Calculated properties

We ran r2SCAN with HSE06 band edges on Mg at the In position (MgIn) in ZnInAlO4 (Cmcm, orthorhombic) (remark: further charges may be stable) and found that its E(-/0) - E_VBM is 1.19 eV and its E_CBM - E(-/0) is 2.15 eV.
When Cr on Zn's site in HgZnSe2 (Pna21) is calculated with HSE06, the E(0/+) - E_VBM is 0.52 eV and the E_CBM - E(0/+) is 0.55 eV.
When a vacancy on the Nb sublattice (VNb) in potassium triniobate (Cmcm, orthorhombic) is calculated with HSE06, the E(2-/-) - E_VBM is 2.78 eV and the E_CBM - E(2-/-) is 1.34 eV.
We ran r2SCAN+rVV10 with HSE06 band edges on F at the Se position (FSe) in 2H-molybdenum sulfoselenide (P63mc, hexagonal) and found that its E(0/+) - E_VBM is 0.54 eV, its E_CBM - E(0/+) is 0.82 eV, its E(-/0) - E_VBM is 1.32 eV and its E_CBM - E(-/0) is 0.04 eV.
When interstitial O in LiNbO3-type ZnTiO3 (R3c) is calculated with HSE06, the E(0/+) - E_VBM is 1.00 eV, the E_CBM - E(0/+) is 3.56 eV, the E(2-/0) - E_VBM is 2.51 eV and the E_CBM - E(2-/0) is 2.06 eV.
When interstitial Th (Th_i) in thorium nitride bromide (P4/nmm, tetragonal) is calculated with HSE06, the E(-/0) - E_VBM is 3.10 eV, the E_CBM - E(-/0) is 0.53 eV, the E(2-/-) - E_VBM is 3.46 eV and the E_CBM - E(2-/-) is 0.17 eV.
We ran r2SCAN with HSE06 band edges on Ba on Hf's site in Ba3Hf2O7 (I4/mmm) and found that its E(2-/0) - E_VBM is 1.74 eV and its E_CBM - E(2-/0) is 3.45 eV.
When Li at the Hg position (LiHg) in Mg3HgO4 (Cmmm, orthorhombic) is calculated with DD-RSH-CAM (remark: further charges may be stable), the E(-/0) - E_VBM is 0.98 eV and the E_CBM - E(-/0) is 2.33 eV.